Simulation summary

Formula, Space group, Functional, Result
PdPtBi6, "R-3, no. 148", r²SCAN+rVV10, nearest-neighbour Pt–Bi distance 2.77 Å; nearest-neighbour Pd–Bi distance 2.79 Å
HfZr2TiO, "P4/mmm, no. 123", r²SCAN, nearest-neighbour Ti–O distance 2.06 Å; nearest-neighbour Zr–O distance 2.30 Å; nearest-neighbour Hf–Zr distance 3.08 Å